Computed values

## tetragonal Ga2GeSe (space group P-4m2)
r²SCAN+rVV10 results
compression modulus: 62 GPa

## orthorhombic Sr3Sn2O7(001) slab (space group Cmcm), outermost layer a half-occupied layer of O, subsurface Sr3Sn2O3
r2SCAN results
E_surf: 1.27 J m⁻²

## tetragonal MgCoIr2B (space group P4/mmm)
PBEsol results
lowest q = 0 optical phonon frequency ν_opt (minus sign if imaginary): 91.81 cm⁻¹

## monoclinic MnRu3Si4 (space group P21)
r2SCAN results
ρ_calc: 7.58 g/cm³
cohesive energy (E_coh): 5.68 eV/atom
N(EF): 0.088 per eV per atom

## Sr2ZnSbN (space group P21/m)
r²SCAN+rVV10 results
root-mean-square displacement of strontium atoms along a at 298 K: 0.095 Å
root-mean-square displacement of strontium atoms along b at 298 K: 0.097 Å
298 K rms displacement ⟨u_c²⟩^(1/2) of strontium atoms: 0.094 Å
root-mean-square displacement of zinc atoms along a at 298 K: 0.087 Å
root-mean-square displacement of zinc atoms along b at 298 K: 0.092 Å
298 K rms displacement ⟨u_c²⟩^(1/2) of zinc atoms: 0.116 Å

## trigonal Ho2O2(CN2) (space group P-3m1)
r²SCAN shifted to the HSE06 gap results
remark: 4f levels left out
E_onset (direct absorption, α = 1/μm): 6.05 eV
calculated absorption onset relative to the band gap: 0.84 eV
E_onset (direct absorption, α = 10/μm): 6.39 eV
linear absorption coefficient (direct transitions, 589 nm): 0.00 per μm
theoretical maximum power conversion efficiency of a 0.5 μm thick solar cell from direct absorption: 0.0 %

## monoclinic Pt2MoO7 (space group P21/c)
HSE06 results
calculated Eg (direct): 1.58 eV

## infinite-layer LaNiO2, +2.4% uniaxial strain along [001], other dimensions held
PBEsol+DMFT results
largest local d moment surviving at long times in the paramagnet: 0.794 Bohr magnetons
maximum instantaneous local moment of a d shell: 1.085 Bohr magnetons

## orthorhombic Ca2RhNiZn (space group Imm2)
HISS results
remark: without LO-TO splitting
highest Γ-point phonon frequency: 215 cm⁻¹

## wolframite-type GaTaO4
r2SCAN results
effective mass of holes at 15° to the bc-plane normal: 1.9 mₑ
effective hole mass along a direction tilted 15° from the c axis: 2.8 mₑ
effective mass of holes in the b direction: 4.6 mₑ

## monoclinic MnV2Te4 (space group C2/m)
r2SCAN results
magnitude of CQ(V): 2.73 MHz
highest nuclear quadrupole resonance frequency of vanadium: 0.585 MHz

## tetragonal BaRh2Zn2 (space group I4/mmm)
r2SCAN results
E_form: -0.32 eV/atom

## rhombohedral InGaO3 (space group R-3)
r2SCAN results
C15: 21.6 GPa

## rhombohedral MgIn2N2 (space group R-3m)
AFQMC on the volume (with the RPA's size correction) results
AFQMC bulk modulus: 115.5 GPa
AFQMC atomic volume: 14.47 Å3/atom
auxiliary-field quantum Monte Carlo correction to the volume: -0.6 %

## monoclinic BiScS2 (space group C2/c)
r²SCAN+rVV10 results
C11: 207 GPa
C12: 31.3 GPa
C13: 41.1 GPa
C22: 99.2 GPa
C23: 41.5 GPa
C33: 101 GPa

## trigonal K2LiMnH6 (space group P-3m1)
PBEsol results
remark: doubtful: the smearing may have much effect on the result
μ_orb of the most magnetic element: 0.010 Bohr magnetons

## monoclinic C12H14Cl2N4Pd2 (space group P21/c)
r²SCAN with spin–orbit coupling results
energy separation of the spin-split valence bands: 0.00 meV
spin-splitting parameter α of the valence band: 0.00 eV Å
spin splitting of the conduction band: 0.00 meV
k-linear conduction-band spin-splitting coefficient: 0.00 eV Å

## cubic CrCoRuSi (space group F-43m)
r2SCAN results
interband ε2 at 0.5 eV: 30
interband ε2 at 0.75 eV: 15
interband ε2 at 1 eV: 24
interband ε2 at 1.25 eV: 20
interband ε2 at 1.5 eV: 16
interband ε2 at 2 eV: 17

## cubic Li2Se (111) with a hexagonal NbN (10-10) overlayer, fit 2
r²SCAN+rVV10 results
remark: this method failed a lab check: work of separation
work of separation: 0.461 J m⁻²

## trigonal SrMg2Sb2 (space group P-3m1)
r²SCAN+rVV10 results
E_form: -0.93 eV/atom

## Ni0.5Fe0.5Al (space group Pm-3m), chemically disordered alloy
r2SCAN results
mean nearest-neighbor Ni–Al bond distance: 2.49 Å
mean nearest-neighbor Fe–Al bond distance: 2.51 Å

## orthorhombic ScAlN2 (010) [wurtzite (10-10)]/spinel ZnRh2O4 (110) heterojunction
r²SCAN+rVV10 with HSE06 band edges results
barrier height for holes going from ScAlN2 to ZnRh2O4: -0.05 eV
barrier height for electrons going from ZnRh2O4 to ScAlN2: 1.22 eV

## orthorhombic Ba2MnS3 (space group Pnma)
r²SCAN+rVV10 results
C44: 27.4 GPa
C55: 28.3 GPa
C66: 35.0 GPa

## Y4ZnInAl2 (space group R-3m)
r2SCAN results
average QTAIM charge of Y: 1.39 e
average QTAIM charge of Zn: -1.23 e
average QTAIM charge of In: -1.38 e
average QTAIM charge of Al: -1.48 e